DFT results

| Formula | Symmetry | Method | Result |
|---|---|---|---|
| KMnH₃ | Cmcm | r2SCAN | volume of the conventional unit cell (20 atoms) 339.0 Å³ |
| Ni2P2S3Se3 | R3 | rev-vdW-DF2 | volume of the conventional unit cell (hexagonal axes) 584.6 Å³; number of formula units Z 3 |